Computed values

## ordered Sn$_{0.5}$Ge$_{2.5}$N$_4$ (space group Pm, no. 6)
GGA-PBEsol results
remark: doubtful: two programs disagree under PBEsol
heat of formation: -0.1 eV/atom

## Sc$_2$AsPO$_6$ (space group R3m, no. 160)
RPA@r2SCAN results
mixing energy relative to ScAsO$_3$ and ScPO$_3$ in the R3m structure: -1.142 meV atom⁻¹